Simulation summary

r2SCAN gives Sr2MgNpS5 in #36 an average Bader volume of Sr of 19.1 Å^3, an average Bader volume of Mg of 6.1 Å^3, an average Bader volume of Np of 19.2 Å^3 and an average Bader volume of S of 31.3 Å^3.
r2SCAN predicts that YTaRu2Os2Sn2 in P-4m2 (temperature: 300) has a lattice contribution to the c-axis thermal conductivity at 300 K from Boltzmann transport theory at the r2SCAN level of 8.18 W/m-K and a κ_L(isotopically pure)/κ_L(natural) − 1 (r2SCAN, 300 K) of 6.3 %.